DFT results

DFT-HSE06 run on potassium pentaselenide [P2_12_12_1] finished: calculated band gap Eg = 1.59 eV
DFT-r2SCAN run on Ga3Pd4MgSr2 [P-4m2] (remark: metallic, and in good metals electrons carry most of the heat) finished: bulk modulus divided by modulus of rigidity = 3.98, longitudinal wave speed cL = 3.96 km s⁻¹, transverse speed of sound = 1.72 km s⁻¹, mean acoustic wave velocity = 1.94 km s⁻¹, characteristic Debye temperature Θ = 211 K, lower limit of lattice thermal conductivity = 0.55 W/(m K)
PET-OMat-S (machine-learned potential) run on Bi2SnPd [Cmmm], using the PdSnSb2 cell parameters finished: lowest ω_opt(Γ) (< 0 if imaginary) = 45.60 cm^-1
PET-MAD-S 1.6 (machine-learned potential) run on Bi2TlIn [I-42d] finished: lowest ω_opt(Γ) (< 0 if imaginary) = 14.75 cm^-1
r2SCAN+U run on KMnCl3·2H2O [P-1] finished: rigidity modulus = 8.5 GPa, Young's modulus E = 22.4 GPa, Poisson's ratio (μ) = 0.31, D_calc = 2.23 g/cc, modulus of hydrostatic compression = 18.8 GPa, A^U = 1.2 [lab value: density = 2.2 g/cm³ (293 K, flotation)]
DFT-r2SCAN run on UNa4O5 [I4/m] finished: energy above the convex hull = 0.0 meV/atom, cohesive energy = 4.93 eV atom⁻¹, D_calc = 5.24 g/cc, ΔHf (incl. SOC) = -2.552 eV atom⁻¹ [lab value: formation enthalpy = -2456.6 kJ/mol, or -2.5461 eV/atom (298.15 K, weighted average, selected value, solution calorimetry)]
DFT-r2SCAN run on In4SrBa8N [I4/m] finished: mean atomic volume = 41.4 Å³ per atom
DFT-r2SCAN run on ordered CdGe0.5Si0.5As2 [I-4] finished: mean atomic volume = 24.6 Å³ per atom
DFT-r2SCAN run on Ni5YSi2 [Immm] finished: Re(ε) at 633 nm = -7.7, Im(ε) at 633 nm = 18
DFT-PBEsol run on L12 InNi3, [110] axis strained uniaxially by +1% finished: near-Fermi-level density of states (DOS, window half-width ≈ 0.2 eV) = 1.039 states/eV per atom, mean Fermi velocity ⟨vF⟩ = 2.296 10⁵ m/s, spin polarisation near the Fermi level = -46.45 %, highest spin moment of any atom = 0.254 μB, energy relative to the unstrained structure = 0.764 meV/atom, uniaxial stress (+ tensile, − compressive) = 1.886 GPa
r2SCAN with HSE06 band edges run on ZrO2 [Pca21], interstitial Cl (remark: further charges may be stable) finished: (1+/1−) charge transition level above the VBM = 1.66 eV, (1+/1−) charge transition level below the CBM = 3.84 eV
r2SCAN+rVV10 with HSE06 band edges run on Cd4SeS3 [Pmn21], Cd vacancy, site 2a at 0 0.16 0, in the growth that favours it most (remark: further charges may be stable) finished: formation energy at the VBM for charge state +4 = 1.97 eV, formation energy at the VBM for charge state +3 = 1.63 eV, formation energy at the VBM for charge state +2 = 1.41 eV, formation energy at the VBM for charge state 0 = 2.66 eV, formation energy at the VBM for charge state -1 = 3.22 eV, formation energy at the VBM for charge state -2 = 4.30 eV
r2SCAN+rVV10 shifted to the HSE06 gap run on C14H15FeNO2 [P2_1] finished: threshold energy for direct absorption of 1 per micrometer = 4.62 eV, calculated offset of the absorption onset above the band gap = 0.02 eV, threshold energy for direct absorption of 10 per micrometer = 4.71 eV, coefficient of direct absorption for 589 nm light = 0.00 per μm, ideal solar cell efficiency for a 0.5 μm thick absorber with direct absorption only = 0.0 %
GW (G₀W₀@r2SCAN) run on Sn2BiNbO6 [R3], +4.5% uniaxial strain along [11-20], other dimensions held finished: calculated band gap Eg = 3.18 eV
DFT-r2SCAN run on Ag2ZnSbS4 [I-4] finished: 4d-projected electron count per Ag site in the occupied bands = 9.8, centroid of the occupied Ag 4d PDOS (EF = 0) = -3.73 eV, 3d-projected electron count per Zn site in the occupied bands = 10, centroid of the occupied Zn 3d PDOS (EF = 0) = -7.31 eV, 5s-projected electron count per Sb site in the occupied bands = 1.7, centroid of the occupied Sb 5s PDOS (EF = 0) = -9.75 eV
DFT-HSE06 run on MnAl(HPO4)2(OH)·6H2O [P-1] finished: calculated min. direct gap = 5.43 eV
DFT-r2SCAN run on PtZnCa2O6 [P2_1/c] finished: magnetic moment = 0.20 μB per atom
r2SCAN and r2SCAN+rVV10 run on Tl6SCl4 [P4/mnc] finished: static k value = 23.3
r2SCAN+rVV10 with HSE06 band edges run on monolayer InSe on Pd(100) (remark: this method failed a lab check: a barrier's change between two contacts, against spectra) finished: Schottky barrier Φn = 0.627 eV, Schottky barrier Φp = 1.78 eV
DFT-HSE06 run on Y13Gd3O24 [P1] finished: high-frequency relative permittivity = 3.59, index of refraction = 1.89, birefringence = 0.001, reflectance R (hν < Eg) = 0.095, electronic contribution to the polarizability = 66.7 Å³ per formula unit
DFT-r2SCAN run on AgCrHfS4 [Cm] finished: magnetic moment = 0.00 μB per atom
r2SCAN+U run on CuZn2F6 [P42/mnm] finished: Vzz(Cu) = 30.4 ×10²¹ V/m², electric field gradient asymmetry η at the copper nucleus = 0.20, modulus of the copper nuclear quadrupole coupling e²Qq/h = 162 MHz, highest zero-field quadrupole resonance frequency of the Cu nuclei = 81.5 MHz, Vzz(Zn) = -3.84 ×10²¹ V/m², electric field gradient asymmetry η at the zinc nucleus = 0.75
DFT-r2SCAN run on GaLi2BO4 [I-4] finished: modulus of the boron nuclear quadrupole coupling e²Qq/h = 0.025 MHz, highest zero-field quadrupole resonance frequency of the B nuclei = 0.012 MHz, Vzz(O) = 8.10 ×10²¹ V/m², electric field gradient asymmetry η at the oxygen nucleus = 0.69, modulus of the oxygen nuclear quadrupole coupling e²Qq/h = 5.02 MHz, highest zero-field quadrupole resonance frequency of the O nuclei = 1.40 MHz
DFT-r2SCAN run on WB2 on Si(001) finished: specific interface energy γi = 1.60 J/m²